{"compound": "GdZnSi", "space_group": "P-6m2", "method": "a learned potential, harmonic, on a structure that the potential relaxed and DFT didn't", "MLIP-predicted lowest ω_opt(Γ) (< 0 if imaginary) [cm-1]": 112, "ML-potential frequency of the top Gamma-point phonon excluding the LO shift [cm-1]": 361, "lowest vibrational wavenumber among modes that double the unit cell (machine-learned force field, negative when imaginary) [cm-1]": 60, "MLIP minimum phonon frequency ω_min (negative if imaginary, otherwise 0) [cm-1]": 0, "maximum phonon frequency (machine-learning potential) [cm-1]": 381, "MLIP-predicted mean phonon wavenumber [cm-1]": 180}
{"compound": "ScGeNbN4", "space_group": "P41", "method": "a learned potential, harmonic, on a structure that the potential relaxed and DFT didn't", "MLIP-predicted lowest ω_opt(Γ) (< 0 if imaginary) [cm-1]": 105, "ML-potential frequency of the top Gamma-point phonon excluding the LO shift [cm-1]": 836, "lowest vibrational wavenumber among modes that double the unit cell (machine-learned force field, negative when imaginary) [cm-1]": 88, "MLIP minimum phonon frequency ω_min (negative if imaginary, otherwise 0) [cm-1]": 0, "maximum phonon frequency (machine-learning potential) [cm-1]": 837, "MLIP-predicted mean phonon wavenumber [cm-1]": 420}